DFT results

We ran DFT (r2SCAN) on Y$_{3}$Ni$_{4}$B$_{4}$C$_{3}$ (I4/mmm) and found that its plasma energy (a) is 3.4 eV and its plasma energy (c) is 2.6 eV.
When CaLaCuSn (F$\bar{4}$3m) is calculated with DFT (r2SCAN), the mean Bader charge (Ca) is 1.34 e, the mean Bader charge (La) is 1.32 e, the mean Bader charge (Cu) is -0.94 e and the mean Bader charge (Sn) is -1.72 e.
When Ir$_{3}$InAl$_{2}$ (P4/mmm) is calculated with DFT (r2SCAN), the bulk modulus is 226 GPa.
We ran DFT (LDA) on TiMoN (Pmn2$_{1}$) (remark: doubtful: it includes the strain energy of another functional's geometry) and found that its formation energy is -1.2 eV per atom.
We ran DFT (r2SCAN) on SrBi$_{6}$V$_{4}$O$_{20}$ (P$\bar{1}$) and found that its gap slope with pressure is -66.8 meV/GPa, its calculated gap slope with log volume is 3.22 eV, its calculated least direct gap slope with log volume is 1.56 eV and its hydrostatic bulk modulus is 48.3 GPa.
We ran DFT (r2SCAN) on ordered AlP$_{0.4}$As$_{0.6}$ (I$\bar{4}$m2) and found that its transverse speed of sound in a polycrystal is 3.868 km/s and its elastic Debye temperature is 457.5 K.
We ran DFT (r2SCAN) on Ba$_{2}$LaRhO$_{6}$ (Fm$\bar{3}$m) and found that its states at the Fermi level per eV per atom of its element (Ba 5d) is 0.073, its states at the Fermi level per eV per atom of its element (La 5d) is 0.11, its states at the Fermi level per eV per atom of its element (La 4f) is 0.040, its states at the Fermi level per eV per atom of its element (Rh 4d) is 1.97 and its states at the Fermi level per eV per atom of its element (O 2p) is 0.23.
When Rb$_{3}$Cd$_{2}$MnCl$_{9}$ (P$\bar{3}$m1) is calculated with r2SCAN+U+rVV10, the distance to the next valence band of its spin is 0.21 eV.
We ran DFT (PBEsol) on Al4N3P (Cm) and found that its volume is 13 Å³ per atom.
When GdZn12 (I4/mmm) is calculated with DFT (r2SCAN), the nearest neighbours (Zn–Zn) is 2.55 Å and the nearest neighbours (Gd–Zn) is 3.12 Å.
We ran DFT (r2SCAN) on Y$_{2}$MgCu$_{2}$ (Immm) and found that its permittivity at 633 nm (ε1) is -10 and its permittivity at 633 nm (ε2) is 13.
We ran DFT (r2SCAN) on TiGaSb (P4/nmm) and found that its nearest neighbours (Ga–Ga) is 2.67 Å and its nearest neighbours (Ti–Sb) is 2.79 Å.
When Bi$_{4}$(P$_{2}$S$_{6}$)$_{3}$ (P2$_{1}$/c) is calculated with r2SCAN shifted to the HSE06 gap+SOC, the refractive index at long wavelengths is 2.80, the electronic permittivity is 7.82, the refractive index at 589 nm is 3.24, the birefringence at long wavelengths is 0.197, the birefringence at 589 nm is 0.312 and the onset of direct absorption at 1 per μm is 2.18 eV.
We ran hybrid DFT (HSE06) on LaRhGa (C2/m) and found that its calculated band gap is 0.0 eV.
When HfTiNbN$_{3}$ (I4mm) (at 3 GPa) is calculated with DFT (LDA), the density of states within about 0.2 eV of the Fermi level is 0.335 states/eV per atom.
When the I vacancy in RbI$_{3}$ (Pnma) (on the 4c site with fractional coordinates (0.34, 0.25, 0.35)) is calculated with r2SCAN+rVV10 with HSE06 band edges (remark: From another starting structure this defect rearranged the whole cell, so a lower form exists, its energies are upper limits, and its levels may be wrong), the zero phonon line (electron capture at charge 0) is 1.30 eV, the relaxation energy (electron capture at charge 0) is 0.89 eV, the mean phonon energy (electron capture at charge 0) is 9 meV, the lower bound on the Huang Rhys factor (electron capture at charge 0) is 98.4 and the classical barrier to nonradiative capture (electron capture at charge 0) is 0.05 eV.
When MnPt2Cu (P4/mmm) is calculated with DFT (r2SCAN), the permittivity at 633 nm (ε1) is -0.65 and the permittivity at 633 nm (ε2) is 23.
When C16H34Cu2N8O2PtS4 (P-1) is calculated with r2SCAN+rVV10, the energy above hull is 211 meV/atom, the cohesive energy is 4.22 eV/atom, the density is 2.08 g/cm³ and the formation energy with spin-orbit coupling is -0.132 eV/atom.
We ran DFT (r2SCAN) on FePt$_{8}$Zn$_{2}$ (C2/m) and found that its mean Bader basin volume (Fe) is 9.6 Å³, its mean Bader basin volume (Pt) is 16.6 Å³ and its mean Bader basin volume (Zn) is 10.0 Å³.
We ran DFT (r2SCAN) on BaMnRhAs$_{2}$ (I$\bar{4}$m2) and found that its electrons per atom (filled shells, Ba 5p) is 6.0, its band centre from the Fermi level (filled shells, Ba 5p) is -13.94 eV, its electrons per atom (filled shells, Mn 3d) is 5.6, its band centre from the Fermi level (filled shells, Mn 3d) is -3.01 eV, its electrons per atom (filled shells, Rh 4d) is 8.4 and its band centre from the Fermi level (filled shells, Rh 4d) is -2.81 eV.
When a (110)-oriented surface of TaCoCuAl (P4mm) (t$_{film}$ = 6.0 Å) is calculated with hybrid DFT (HSE06), the calculated band gap is 0.0 eV.
We ran DFT (r2SCAN) on TaZn$_{2}$Al$_{5}$ (C2/m) and found that its nearest neighbours (Zn–Zn) is 2.54 Å, its nearest neighbours (Zn–Al) is 2.62 Å and its nearest neighbours (Ta–Al) is 2.72 Å.
We ran r2SCAN+rVV10 on alpha-K$_{2}$Hg$_{3}$Sn$_{2}$S$_{8}$ and found that its distance to the next valence band is 0.00 eV.
We ran DFT (r2SCAN) on Mg$_{3}$InGaO$_{6}$ (R3m) (temperature: 600 K) and found that its median free path (heat carriers) is 20 nm, its median speed (heat carriers) is 3.4 km/s and its median lifetime (heat carriers) is 6.1 ps.